Calculated properties

compound	space group	system	lab value	functional	remark	calculated bandgap energy [eV]
monoclinic zirconium tantalum carbide (Zr2Ta2C3)	C2/m, No. 12	applied [001]–[010] shear of +3%	-	r2SCAN meta-GGA	-	0.0
orthorhombic cobalt telluride (Co2Te)	Cmcm, No. 63	-	-	r2SCAN+rVV10	-	0.0
C30H28N2O14Zn3	P-1	-	-	HSE06 hybrid DFT	-	3.5
VCo4Al3	P4/mmm	-	-	HISS	doubtful: the cell isn't fully relaxed	0.0
trigonal LiYSTe	P3m1, No. 156	-	-	LDA (VWN)	-	1.6
tetragonal intermetallic TiRu5CoAl5	I-4m2, No. 119	-	-	HSE06 hybrid DFT	-	0.0
orthorhombic AgAsO2	Pbca, No. 61	-	-	HSE06 hybrid DFT	-	3.2
hexagonal Rn	P63/mmc, No. 194	-	-	LDA (VWN)	-	4.7
rhombohedral potassium gold antimonide (K5AuSb2)	R-3m, No. 166	-	-	r2SCAN+rVV10	-	1.4
BaMgC4	Cmmm	on the lattice of CaMgC4	-	DFT (PBEsol)	-	0.0
MnPd2Pt2Zn3	Pmmm	-	-	HSE06 hybrid DFT	-	0.0
rhombohedral cerium molybdenum oxide (Ce4MoO10)	R-3m, No. 166	-	-	HSE06 hybrid DFT	-	1.6
C16H9N3O2	Cc	-	-	HSE06 hybrid DFT	-	3.0
t-HfO2	-	-	HfO2 (monoclinic, P21/c): band gap 6.0 eV (approximate)	HSE06 hybrid DFT	-	6.4
Ca2NpS4	Pbam	-	-	HSE06 hybrid DFT	-	2.5
monoclinic rubidium barium uranium selenide (Rb2BaUSe4)	P2/m, No. 10	-	-	HSE06 hybrid DFT	-	2.2